r2SCAN predicts that Ta22TlGa5SnC16 [R3m] has a DOS at the Fermi level of 0.324 per eV per atom.